ZnRh₂Ge (Fm3̄m, No. 225) | PBEsol+DMFT | largest lasting moment of a d shell in the paramagnet: 0.052 μB | largest instantaneous moment of a d shell: 1.125 μB | mass enhancement of the quasiparticles: 1.091